Al1 B4 Mn4 (No. 71) / a learned potential, quasi-harmonic to first order, on a structure that the potential relaxed and DFT didn't / coefficient of linear thermal expansion parallel to c at 300 K (machine learning force field) 10.2 ppm/°C
LiPt2Cd (Fm-3m) / DFT-r2SCAN / average volume per atom 15 Å³ per atom
As3 Rb1 Sn3 (No. 62) / r²SCAN+rVV10 / ρ_calc 5.28 g/cm3 / energy above the convex hull of competing phases -47 meV/atom / atomization energy per atom 3.25 eV per atom
CaNi2Al2 (I4/mmm) / DFT-PBEsol / average volume per atom 16 Å³ per atom